Calculated properties

Crystal & Space group & Case & Functional & Remark & Result \\
\hline
CsKLi4Sb2 & Pmm2 & - & r2SCAN+rVV10 & - & distance to the convex hull 12 meV atom⁻¹; E_coh per atom 2.40 eV atom⁻¹; D_calc 3.11 g/cm^3; heat of formation with spin-orbit effects included -0.683 eV atom⁻¹ \\
Ba₄CaSe₅ & R3̄m, #166 & - & r2SCAN+rVV10 & - & Pugh ratio (K/G) 1.73; longitudinal sound velocity vL 3.96 km s⁻¹; shear sound velocity 2.26 km s⁻¹; mean acoustic wave velocity 2.51 km s⁻¹; θ_Debye 231 K; κL,min 0.45 W/(m·K) \\
Mg₄MnTe₄S & I4̄, #82 & - & r2SCAN+rVV10 and HSE06 & - & wavenumber of the most intense infrared band 317 cm⁻¹; intensity of the strongest infrared line 869 km/mol; total intensity of the IR-active modes 2793 km/mol; largest ωLO among the polar modes 346 cm⁻¹ \\
Y₅NiAg₄ & P4/mmm, #123 & - & DFT (r2SCAN) & - & Y 4d partial density of states at the Fermi level per eV per Y atom 0.77; Ni 3d partial density of states at the Fermi level per eV per Ni atom 0.54; Ag 4d partial density of states at the Fermi level per eV per Ag atom 0.060 \\
Mn₃Ni₉Ga₄ & P4/mmm, #123 & - & r2SCAN+DMFT at 600 K with a fixed double counting & - & relative DMFT spectral weight of the magnetic ions at the poorer gap edge (taken as 0 for no gap or a gap set by a wide band) 0.00 %; DMFT lasting moment m averaged over the Mn sites 3.43 μ_B \\
Rb₂Se₃ & Cmc2₁, #36 & (110)-oriented surface, Rb termination above Se and Se, from the bulk band edges & r2SCAN+rVV10 & - & surface ionization potential (IP) 4.1 eV \\
Nb3AsN & Cmcm & - & DFT (r2SCAN) & - & Nb 4d partial density of states at the Fermi level per eV per Nb atom 0.71; As 4s partial density of states at the Fermi level per eV per As atom 0.023; As 4p partial density of states at the Fermi level per eV per As atom 0.12; N 2p partial density of states at the Fermi level per eV per N atom 0.094 \\
MgSc₃N₄ & Pm3̄m, #221 & - & DFT (PBEsol) & - & G 125 GPa; elastic modulus 308 GPa \\
CaAs₂P & P1̄, #2 & - & DFT (r2SCAN) & - & V/N 22 Å3/atom \\
PdSeS & C2/m, #12 & - & DFT (r2SCAN) & - & interband contribution to ε2 at 3 eV 13; interband contribution to ε2 at 5 eV 5.0 \\
Na₂MgAlF₇ & Imma, #74 & p-type carriers & r2SCAN + spin-orbit coupling & The holes are so heavy that they may hop rather than move in bands, which the calculation assumes & largest ratio of power factor to scattering time at room temperature 10 ×10¹⁰ W/(m K² s); largest ratio of power factor to scattering time at 600 K 9.7 ×10¹⁰ W/(m K² s); largest ratio of power factor to scattering time at 900 K 8.3 ×10¹⁰ W/(m K² s) \\
Co₂ZnSn & Fm3̄m, #225 & 119Sn Mössbauer spectrum & DFT (r2SCAN) & - & δIS (Sn, rel. to CaSnO₃ or SnO₂) 1.26 mm/s; Sn Mössbauer ΔEQ -0.16 mm/s; electric field gradient (EFG) Vzz at tin nuclei 1.89 ×10²¹ V/m²; EFG asymmetry (Sn) 0.00 \\
Pt₃Hf/a-HfO₂ stack & - & - & DFT (r2SCAN) & a learned potential made the glass; this method failed a lab check: effective work function on HfO₂ & EWF 4.511 eV \\
spinel zinc cobaltite & - & - & vdW-DF-cx & - & V/N 9 Å3/atom \\
AuAsF₆ & C2/c, #15 & - & DFT (r2SCAN) & - & mean Au Bader volume 27.5 Å^3; mean As Bader volume 5.1 Å^3; mean F Bader volume 14.1 Å^3 \\
α-germanium telluride & - & germanium vacancy & r2SCAN+rVV10 with HSE06 band edges & - & (-/0) CTL above the VBM 0.00 eV; (-/0) CTL below the CBM 0.72 eV; (2-/-) CTL above the VBM 0.00 eV; (2-/-) CTL below the CBM 0.72 eV \\
anti-K2NiF4-type Ca₄As₂O & - & - & r2SCAN + spin-orbit coupling & - & intrinsic a-axis conductivity per unit relaxation time (σa/τ) at T = 900 K 0.00054 ×10¹⁸ per Ω m s; σc/τ (undoped, 900 K) 0.00020 ×10¹⁸ per Ω m s \\
Ce₄Pa₃UN₈ & R3̄m, #166 & - & DFT (r2SCAN) & - & mean Ce Bader volume 19.4 Å^3; mean Pa Bader volume 17.9 Å^3; mean U Bader volume 17.2 Å^3; mean N Bader volume 12.8 Å^3 \\
Ti₃S₂Se₂Te₂ & P3m1, #156 & - & rev-vdW-DF2 & - & heat of formation -1.1 eV atom⁻¹ \\
β-germanium diselenide & P2₁/c, #14 & selenium vacancy, Wyckoff 4e, x = 0.17, y = 0.02, z = 0.19 & DD-RSH-CAM & further charges may be stable & PL FWHM (300 K, hole capture, initial charge -1) 0.47 eV \\
SrCaO₄ & C2, #5 & - & DFT (r2SCAN) & - & reciprocal of the direction-averaged inverse hole effective mass 1.604 m₀ \\
K₄CdCl₆ (potassium hexachlorocadmate) & R3̄c, #167 & (101̄1)-oriented surface, Cl termination above 2 K, from the bulk band edges & r2SCAN+rVV10 & - & E_vac − E_CBM 1.5 eV \\
NiPd₄Ag₃ & Fmmm, #69 & - & DFT (PBEsol) & - & V/N 15 Å3/atom \\
MgCd₂Se₃ & Imm2, #44 & - & r2SCAN and r2SCAN+rVV10 & - & ε(0) 9 \\